According to r²SCANh, monoclinic Tl2Re3Se6 (No. 15) has a unit cell volume of 2159 Å³, a number of formula units Z of 8 and a volume per atom of 24.53 Å³.

At the LAK level, cubic CsPbBr3 (No. 221) shows a unit cell volume of 213.9 Å³, a number of formula units Z of 1 and a volume per atom of 42.78 Å³.

At the r2SCAN level, L10 PtPd shows a volume of the unit cell of 30.21 Å³ and a number of formula units Z of 1.

According to PET-OMat-S (machine-learned potential), tetragonal IrFe8 (No. 139) has a conventional cell volume of 201.0 Å³ and a number of formula units Z of 2.

At the PET-MAD-S 1.6 (machine-learned potential) level, rhombohedral Pb4MgS5 (No. 166) shows a cell volume (hexagonal axes, Z = 3) of 746.4 Å³ and a volume per atom of 24.88 Å³.

At the B3LYP level, AgNbO3 (Pbcm) shows a unit-cell volume (40 atoms) of 508.4 Å³ and a volume per atom of 12.71 Å³.

According to PET-OMat-S (machine-learned potential), monoclinic Sr2AgSn (No. 11) has a volume of the unit cell (8 atoms) of 273.3 Å³ and a volume per atom of 34.16 Å³.

According to PET-MAD-S 1.6 (machine-learned potential), trigonal In3Ga5N4As4 (No. 156) has a unit cell volume of 293.5 Å³ and a number of formula units Z of 1.

According to r²SCAN+U, triclinic Nd8BiCr7O24 (No. 2) has a conventional cell volume of 486.8 Å³ and a number of atoms in the cell of 40.

At the PBEsol level, rhombohedral Sb2Te3 shows a unit cell volume (hexagonal axes) of 472.7 Å³ and a number of formula units Z of 3.

At the r2SCAN level, orthorhombic UIrPb2 (No. 71) (remark: doubtful: it relaxed to a cell whose proportions differ from the given one's by over 8%) shows a cell volume V (32 atoms) of 820.8 Å³ and a volume per atom of 25.65 Å³.

According to PBEsol, orthorhombic Cd2Al (No. 65) has a unit-cell volume of 237.1 Å³ and a number of formula units Z of 4.

At the PBEsol level, triclinic Ag2CdZn3Ga2S8 (No. 1) shows a volume of the unit cell of 331.6 Å³ and a number of formula units Z of 1.

At the r2SCAN level, Mo2RuNiSi2 (Ima2) shows a unit cell volume (Z = 8) of 730.2 Å³.

At the r²SCAN+rVV10 level, Nd5AlSe4 (I4/m) shows a cell volume (20 atoms) of 544.4 Å³.

According to PBE, triclinic Lu4B2O9 (No. 1) has a unit cell volume of 185.1 Å³ and a number of atoms in the cell of 15.

At the r2SCAN level, rhombohedral InAl3NSb3 (No. 160) shows a volume of the conventional unit cell (hexagonal axes) of 616.0 Å³ and a number of formula units Z of 3.

According to r2SCAN, LiScSi (F-43m) has a conventional cell volume (12 atoms) of 246.7 Å³ and a volume per atom of 20.56 Å³.

At the r2SCAN level, triclinic Mn3Cr2O8 (No. 2) shows a cell volume (13 atoms) of 139.6 Å³.

According to PBEsol, Ni2GeO4 (Fd-3m) has a volume of the unit cell of 552.1 Å³, a number of formula units Z of 8 and a volume per atom of 9.859 Å³.

At the SevenNet-0 (machine-learned potential) level, monoclinic KV2Br3Cl3 (No. 8) shows a cell volume V of 540.2 Å³, a number of atoms in the cell of 18 and a volume per atom of 30.01 Å³.

At the PBEsol+D3(BJ) level, tetragonal B2SbAs (No. 115) shows a unit cell volume of 60.88 Å³, a number of atoms in the cell of 4 and a volume per atom of 15.22 Å³.

According to r2SCAN, Sc2MnAg (P4/mmm) has a unit cell volume of 78.52 Å³ and a number of formula units Z of 1.

At the r²SCAN+D4 level, hexagonal Hg3AsS4Cl (No. 186) shows a unit cell volume (Z = 2) of 439.6 Å³ and a volume per atom of 24.42 Å³.